Computed values

trigonal KPaTeO6 (P-31c) by DFT (r2SCAN) => formation energy -2.27 eV per atom
monoclinic Sr2PuO5 (C2/c) by DFT (r2SCAN) => formation energy -3.08 eV per atom
tetragonal LaMoNAs (P4/nmm) by PET-OMat-S (machine-learned potential) => formation energy -0.68 eV per atom
monoclinic SrCu3As2 (C2/m) by DFT (r2SCAN) => formation energy -0.51 eV per atom
Ag2CuPO4 (P1) by DFT (r2SCAN) => formation energy -1.25 eV per atom
SrZn5 (P6/mmm) by r2SCAN+SOC => formation energy -0.23 eV per atom
tetragonal Cr4MnAl (P4/mmm) by DFT (r2SCAN) => formation energy -0.04 eV per atom
tetragonal La2Ta4SiGe3C2 (I4mm) by DFT (PBEsol) => formation energy -0.61 eV per atom
orthorhombic Tl2Fe2Cl7 (Imma) by r2SCAN+U+rVV10 => formation energy -1.12 eV per atom
CH7P7S4 (Pc) by r2SCAN+rVV10 (remark: doubtful: it includes the strain energy of another functional's geometry) => formation energy 0.04 eV per atom
calcite-type vanadium borate by vdW-DF2 => formation energy -2.63 eV per atom
orthorhombic TiPtSi2 (Pmn2_1) by hybrid DFT (HSE06) (remark: doubtful: it includes the strain energy of another functional's geometry) => formation energy -0.63 eV per atom
Sc2Fe2Ge3 (Cmcm) by PET-OMat-S (machine-learned potential) => formation energy -0.50 eV per atom
monoclinic selenium monosulfide (C2) by r2SCAN+rVV10 => formation energy 0.06 eV per atom
orthorhombic BeCd3Se2Te2 (Pmm2) by DFT (PBEsol) => formation energy -0.43 eV per atom
orthorhombic Eu2AlSbO7 (Imma) by DFT (r2SCAN) => formation energy -2.77 eV per atom